Task: estimate the r2SCAN+rVV10 result for a film of Pd(111) [Fm-3m] on MgMoO₄(110) [C2/m].
Answer: closest atomic contact across the interface 2.21 Å and interface dipole Δ 0.915 eV